Formula  Symmetry  Theory  Result
hexagonal NaLi4CuN2  P6/mmm  HSE06  net moment 0.00 μB per formula unit
SrCa2MoO6  P-1  r2SCAN  magnetic moment per formula unit 0.00 μB
trigonal HgMnTeO6  P312  r2SCAN+U  magnetic moment 3.00 μB per formula unit
trigonal CsFeCr2O8  P-3  r2SCAN+U  total spin moment 0.00 μB per formula unit
orthorhombic CsLi2FeF6  Immm  r2SCAN  net magnetic moment 0.00 μB per formula unit
graphitic ZnO  -  r2SCAN+rVV10  net magnetic moment 0.00 μB per formula unit
hexagonal Hf4In3AlC2  P-6m2  r2SCAN+rVV10  magnetic moment 0.00 μB/formula unit
PaNiAg4  Cmcm  r2SCAN  net magnetic moment 0.00 μB per formula unit
orthorhombic CeThRu4B4  F222  r2SCAN  magnetic moment per formula unit 0.62 μB
orthorhombic Li2SiTeS2  Cmc2_1  HSE06+D3  net moment 0.00 μB per formula unit
trigonal SrCu2GeS4  P3_221  HSE06  net magnetic moment 0.00 μB/formula unit
rhombohedral Tc3Ge  R-3m  r2SCAN  magnetic moment 0.00 μB per formula unit